spinel ZnGa2O4 in Fd-3m, temperature: 300, bands: hse06, carriers: holes, doping: 19 | AMSET (r2SCAN's bands fitted to HSE06's, with spin-orbit coupling) | Fröhlich scattering fraction for holes in the impurity-free crystal at room temperature: 75 % | 1/τ_POP (holes, pure crystal, 300 K): 43.1 per ps | S (AMSET, p = 10¹⁹ cm⁻³, T = 300 K): 555 μV/K
tetragonal CuAlI4 in I-4, temperature: 300, bands: hse06, carriers: holes, doping: 19 | AMSET (r2SCAN's bands fitted to HSE06's, with spin-orbit coupling) | Fröhlich scattering fraction for holes in the impurity-free crystal at room temperature: 93 % | 1/τ_POP (holes, pure crystal, 300 K): 96.2 per ps | S (AMSET, p = 10¹⁹ cm⁻³, T = 300 K): 385 μV/K
copper(I) bromide-IV, temperature: 300, bands: hse06, carriers: holes, doping: 19 | AMSET (r2SCAN's bands fitted to HSE06's, with spin-orbit coupling) | Fröhlich scattering fraction for holes in the impurity-free crystal at room temperature: 98 % | 1/τ_POP (holes, pure crystal, 300 K): 249.8 per ps | AMSET-predicted p-type electrical conductivity at a carrier density of 10¹⁹ cm⁻³ and T = 300 K: 25 S/cm | S (AMSET, p = 10¹⁹ cm⁻³, T = 300 K): 287 μV/K
tetragonal Be2PdS3 in P42/mmc, temperature: 300, bands: hse06, carriers: holes, doping: 19 | AMSET (r2SCAN's bands fitted to HSE06's, with spin-orbit coupling) | Fröhlich scattering fraction for holes in the impurity-free crystal at room temperature: 95 % | AMSET carrier mobility at a p-type doping level of 10¹⁹ cm⁻³ and T = 300 K: 29 cm² V⁻¹ s⁻¹ | AMSET-predicted p-type electrical conductivity at a carrier density of 10¹⁹ cm⁻³ and T = 300 K: 46 S/cm | S (AMSET, p = 10¹⁹ cm⁻³, T = 300 K): 455 μV/K
tetragonal Sr2BeN2 in I4/mmm, temperature: 300, bands: hse06, carriers: holes, doping: 19 | AMSET without the carriers' screening of phonons (r2SCAN's bands fitted to HSE06's, with spin-orbit coupling) | Fröhlich scattering fraction for holes in the impurity-free crystal at room temperature: 94 % | 1/τ_POP (holes, pure crystal, 300 K): 96.1 per ps | AMSET-predicted p-type electrical conductivity at a carrier density of 10¹⁹ cm⁻³ and T = 300 K: 20 S/cm | S (AMSET, p = 10¹⁹ cm⁻³, T = 300 K): 313 μV/K
orthorhombic BaSrO2 in Pmmn, temperature: 300, carriers: holes, doping: 19 | DFT (r2SCAN) | Fröhlich scattering fraction for holes in the impurity-free crystal at room temperature: 91 % | 1/τ_POP (holes, pure crystal, 300 K): 190.7 per ps | deformation potential constant for holes: 3.5 eV | high-frequency dielectric constant used as input to AMSET: 3.7 | DC dielectric constant specified in the AMSET settings: 32.6 | effective POP energy: 51 meV